r2SCAN+U run on trigonal CsCrCl3 (P3_121) finished: calculated minimum vertical gap between the valence and conduction bands = 0.79 eV